| crystal | symmetry | theory | result |
|---|---|---|---|
| Mn₂O₆Pd | C2/m, no. 12 | r2SCAN+U+rVV10 | minimum Mn–O interatomic distance 1.90 Å; minimum Pd–O interatomic distance 1.99 Å |
| CaGa₃Pd₄Sr₂ | P4̄m2, no. 115 | r2SCAN meta-GGA | minimum Pd–Ga interatomic distance 2.53 Å; minimum Ca–Pd interatomic distance 2.79 Å; minimum Sr–Pd interatomic distance 3.34 Å |
| Ag₃NbS₂Se₂ | Cmm2, no. 35 | r2SCAN+rVV10 | minimum Nb–S interatomic distance 2.33 Å; minimum Nb–Se interatomic distance 2.49 Å; minimum Ag–S interatomic distance 2.50 Å |
| AgBr₅FeRb | C2/c, no. 15 | r2SCAN+U+rVV10 | minimum Fe–Br interatomic distance 2.35 Å; minimum Ag–Br interatomic distance 2.54 Å; minimum Rb–Br interatomic distance 3.37 Å |